Computed values

Task: estimate the r²SCAN result for triclinic Ir₃Co₄ (No. 2).
Answer: mean atomic volume 12.7 Å^3/atom